| Compound | Space group | Method | Minimum optical phonon frequency ω<sub>min</sub> at the Γ point (imaginary modes negative) [1/cm] |
|---|---|---|---|
| Ca2 Ge1 P4 Sn1 | I-4 | hybrid DFT (HSE06) | 67.19 |
| D022 WNi<sub>3</sub> | - | DFT-PBEsol | 184.0 |